Calculated properties

* RuPd3 (Pm-3m): DFT (LDA) conventional cell volume (4 atoms) 55.44 Å³
* Ti3Mo2Cu (P-3m1): EAM (force field) unit cell volume (6 atoms) 97.31 Å³
* Y2Ni3Si5 (Ibam): DFT-r2SCAN cell volume (Z = 4) 595.2 Å³, volume per atom 14.88 Å³
* cobalt distannide (I4/mcm): DFT-PBEsol cell volume 212.4 Å³, number of formula units Z 4
* cubic antiperovskite Ca3GeO (Pm-3m): DFT-PBEsol volume of the conventional unit cell 101.8 Å³, number of formula units Z 1, volume per atom 20.37 Å³
* TlPb (P4/mmm): DFT-r2SCAN unit-cell volume 61.12 Å³, number of atoms in the cell 2
* HgSn2 (I4/mmm): r²SCAN+rVV10 conventional cell volume 158.1 Å³, number of atoms in the cell 6, volume per atom 26.35 Å³
* SrCaPtAu (C2): optPBE-vdW cell volume 211.5 Å³, number of formula units Z 2, volume per atom 26.44 Å³